DFT results

MoSi2-type Au2Al
functional: EAM (force field)
lowest zone-center optical phonon frequency (negative if imaginary): 95.27 cm^-1

rhombohedral In6AlAs6Sb (space group R3m), at 4 GPa
functional: DFT (PBEsol)
lowest zone-center optical phonon frequency (negative if imaginary): 19.75 cm^-1